Computed values

Formula	Symmetry	Functional	Total spin moment [μB/formula unit]
orthorhombic GeF2	P212121	rev-vdW-DF2	0.00
cubic CoMg	Fd-3m	r2SCAN	1.6
cubic CoRb2F6	Fm-3m	r2SCAN+rVV10	5.00
orthorhombic V2PbBaO6	Pmm2	r2SCAN+U	0.00
tetragonal AlNi8	I4/mmm	HSE06	5.45
tetragonal Y3LiTe4	I4/mmm	r2SCAN+rVV10	0.00
hexagonal Be15Pd2Li	P-6m2	r2SCAN	0.00
LiCoAlO4	C2/c	r2SCAN+U	0.00